First-principles data

Mg4P6N12Se [I-43m, no. 217] / r2SCAN / highest polar longitudinal frequency 1173 cm-1
TlCr3S5 [C2/m, no. 12] / r2SCAN and HSE06 / highest polar longitudinal frequency 388 cm-1
Li3UO4 [I4/mmm, no. 139] / r2SCAN+U and HSE06 / highest polar longitudinal frequency 788 cm-1
ZrIrSb [F-43m, no. 216] / r2SCAN / highest polar longitudinal frequency 225 cm-1
Lu3Ga5O12 garnet / r2SCAN / highest polar longitudinal frequency 726 cm-1
ScPSe2S2 [P-1, no. 2] / r2SCAN and r2SCAN+rVV10 / highest polar longitudinal frequency 599 cm-1
TiFeRuSi [F-43m] / r2SCAN / highest polar longitudinal frequency 407 cm-1
Mn3(PO4)2 [P21/c, no. 14] / r2SCAN+U and HSE06 / highest polar longitudinal frequency 1128 cm-1